{"formula": "CuBe2AlTe3Se", "sg": "P1", "xc": "HSE06", "volume of the unit cell (Z = 1) [Å³]": 186.9, "volume per atom [Å³]": 23.36}
{"formula": "BaNdMn2O6", "sg": "P4/mmm", "xc": "r2SCAN+U", "volume of the conventional unit cell (Z = 1) [Å³]": 118.0}